Calculated properties

chromium aluminium carbide MAX phase | revPBE+D3 | volume of the unit cell: 85.36 Å³ | number of atoms in the cell: 8
YRuSi (space group #129) | r2SCAN meta-GGA | volume of the unit cell (Z = 2): 115.0 Å³
MgSi₂O₃(SO₄)₂ (space group #5) | HSE06 hybrid DFT | volume of the unit cell (Z = 2): 464.6 Å³ | volume per atom: 14.52 Å³
In₂Sn₂IBr₅ (space group #8) | DFT (PBEsol) | volume of the unit cell: 698.5 Å³ | number of formula units Z: 2
NiTc₂O₈ (space group #164) | r²SCAN+U | volume of the unit cell: 173.1 Å³ | number of formula units Z: 1 | volume per atom: 15.74 Å³
TlPbSCl (space group #2) | r²SCAN+rVV10 | volume of the unit cell (8 atoms): 224.9 Å³
LuAgTe₂ (space group #164) | r²SCAN+SOC | volume of the unit cell: 111.9 Å³ | number of formula units Z: 1 | volume per atom: 27.97 Å³
Zr₆GaSi (space group #187) | TM | volume of the unit cell: 159.5 Å³ | number of atoms in the cell: 8
MoRh₅ (space group #189) | r2SCAN meta-GGA | volume of the unit cell: 83.52 Å³ | number of formula units Z: 1
Bi₂InSbSTe₅ (space group #6) | r²SCAN+D3(BJ) | volume of the unit cell: 321.1 Å³ | number of formula units Z: 1 | volume per atom: 32.11 Å³
ordered LaZr₀.₅Ti₀.₅Ge (space group #71) | r2SCAN meta-GGA | volume of the unit cell (12 atoms): 292.7 Å³ | volume per atom: 24.39 Å³
HgCoOSe (space group #156) | DFT (PBEsol) (remark: not the ground state) | volume of the unit cell: 67.73 Å³ | number of formula units Z: 1
AlB2-type lutetium diboride | r2SCAN meta-GGA | volume of the unit cell (Z = 1): 33.33 Å³
Ba₂SrCa₃Te₆ (space group #12) | r²SCAN+rVV10 | volume of the unit cell (24 atoms): 873.1 Å³ | volume per atom: 36.38 Å³
TiAl3-type NbGa₃ | WC | volume of the unit cell (Z = 2): 123.9 Å³ | volume per atom: 15.49 Å³
ordered In₂Te₀.₅S₀.₅ (space group #38) | HSE12s | volume of the unit cell (12 atoms): 339.9 Å³